First-principles data

We ran DFT (r2SCAN) on cubic lithium copper sulfide (LiCuS) (#216) and found that its cell volume is 169.2 Å³, its number of atoms in the cell is 12 and its volume per atom is 14.10 Å³. When orthorhombic magnesium nickel phosphide (MgNiP) (#62) is calculated with DFT (r2SCAN), the volume of the conventional unit cell (12 atoms) is 160.7 Å³. We ran PET-OMat-S (machine-learned potential) on NaLuO2 (I41/amd) and found that its unit cell volume is 206.2 Å³ and its number of formula units Z is 4. We ran MACE-MPA-0 (machine-learned potential) on rhombohedral copper gallium titanium oxide (CuGaTi$_2$O$_6$) (#146) and found that its volume of the unit cell (hexagonal axes, Z = 3) is 316.7 Å³ and its volume per atom is 10.56 Å³. When Sr4Ca4MgAg3 (P1) is calculated with PET-OMat-S (machine-learned potential), the unit cell volume is 441.8 Å³ and the number of formula units Z is 1. We ran rSCAN on monoclinic HgCd$_3$STe$_3$ (#6) and found that its unit-cell volume is 261.8 Å³ and its number of formula units Z is 1. When fcc platinum is calculated with EAM (force field), the cell volume V (4 atoms) is 60.24 Å³. When MgInAlS4 (I-4) is calculated with r²SCAN+D4, the volume of the conventional unit cell (Z = 2) is 331.8 Å³. When monoclinic Al(OH)$_2$Br·2H$_2$O (#15) is calculated with r²SCAN+rVV10, the volume of the unit cell is 515.5 Å³ and the number of atoms in the cell is 48. We ran DFT (PBE) on V2CoNiSi8 (R3m) and found that its cell volume V (hexagonal axes) is 507.5 Å³, its number of formula units Z is 3 and its volume per atom is 14.10 Å³. When hexagonal lanthanum(III) iodide (#189) is calculated with DFT (PBEsol), the unit cell volume is 1172 Å³, the number of formula units Z is 5 and the volume per atom is 58.61 Å³. When orthorhombic platinum diboride (#59) is calculated with DFT (PBEsol), the volume of the unit cell is 58.76 Å³ and the number of atoms in the cell is 6. We ran SevenNet-l3i5 (machine-learned potential) on tetragonal intermetallic NbVMo (#107) and found that its unit-cell volume (6 atoms) is 94.13 Å³. When hexagonal terbium indate (#185) is calculated with r²SCAN0, the unit cell volume is 416.7 Å³ and the number of atoms in the cell is 30. When tetragonal Sr$_4$Se$_3$Te (#139) is calculated with DFT (r2SCAN), the volume of the unit cell (16 atoms) is 522.3 Å³. We ran DFT (LDA) on trigonal lithium yttrium arsenide (Li$_3$YAs$_2$) (#164) and found that its volume of the conventional unit cell (Z = 1) is 98.82 Å³. When Zn17RhW18N36 (C2/m) is calculated with DFT (r2SCAN), the unit cell volume is 1421 Å³ and the number of atoms in the cell is 144. When monoclinic lithium copper tin oxide (LiCuSnO$_4$) (#12) is calculated with DFT (r2SCAN), the cell volume V is 316.1 Å³ and the number of formula units Z is 4. We ran DFT (r2SCAN) on monoclinic K$_3$Na$_3$NO$_2$Br$_5$ (#8) and found that its unit-cell volume is 743.1 Å³ and its number of formula units Z is 2. When tetragonal AlHgCdCuSe$_4$ (#82) is calculated with DFT (LDA), the unit-cell volume (16 atoms) is 381.2 Å³ and the volume per atom is 23.83 Å³. We ran r²SCAN+rVV10 on monoclinic zirconium titanium sulfide (ZrTiS$_6$) (#11) and found that its unit-cell volume is 316.6 Å³ and its number of formula units Z is 2. We ran HISS on trigonal intermetallic La$_2$Au$_6$Al (#164) and found that its unit-cell volume is 196.0 Å³ and its number of formula units Z is 1. When monoclinic strontium copper lanthanum selenide (SrCuLaSe$_3$) (#11) is calculated with PET-OMAD-S+D3(BJ) (machine-learned potential), the unit cell volume is 304.8 Å³ and the number of atoms in the cell is 12. We ran DFT (r2SCAN) on NaNi2Te3 (R-3m) and found that its unit cell volume (hexagonal axes) is 914.0 Å³ and its number of formula units Z is 6.